monoclinic Cr3Co2KS8 (C2/m, no. 12) by r²SCAN -> per-atom electron population of the occupied S(3p) states 4.6, mean energy of the filled sulfur 3p states measured from the valence band edge -3.25 eV